- TiN: PET-OMATPES (a learned potential that was trained on r²SCAN), at its own relaxed structure and not DFT's conventional cell volume 76.24 Å³, number of formula units Z 4, volume per atom 9.530 Å³
- HfMnB$_{4}$ (space group Cmmm, no. 65): PBE unit-cell volume (Z = 4) 210.0 Å³
- Ca$_{3}$La$_{3}$AlGa$_{2}$Si$_{3}$ (space group C2, no. 5): PBEsol cell volume V 607.9 Å³, number of atoms in the cell 24
- SrPtZn$_{2}$ (space group R-3m, no. 166): r2SCAN cell volume V (hexagonal axes, Z = 3) 263.6 Å³
- MgSnO$_{2}$ (space group P4/nmm, no. 129): rev-vdW-DF2 volume of the unit cell 139.3 Å³, number of atoms in the cell 8
- HfAsSe (space group Immm): r²SCAN+D4 conventional cell volume 239.9 Å³, number of atoms in the cell 12
- Na$_{2}$PdPtP$_{2}$S$_{8}$ (space group Fmmm, no. 69): PBEsol unit-cell volume (Z = 4) 1294 Å³
- Cs$_{2}$Na$_{2}$HfTe$_{4}$ (space group C222, no. 21): PBEsol volume of the unit cell 762.7 Å³, number of atoms in the cell 18
- Ni$_{6}$Sn$_{2}$Si (space group P-62m, no. 189): r2SCAN volume of the unit cell (9 atoms) 118.4 Å³
- Ce$_{4}$SnSb$_{2}$ (space group I-42d, no. 122): r²SCAN+rVV10 volume of the conventional unit cell (Z = 4) 882.8 Å³
- B$_{3}$PSb$_{2}$ (space group P3m1, no. 156): PBEsol volume of the unit cell 94.65 Å³, number of formula units Z 1, volume per atom 15.78 Å³
- Ti3SnS8 (space group P-3m1): r²SCAN+rVV10 conventional cell volume (Z = 1) 243.5 Å³, volume per atom 20.29 Å³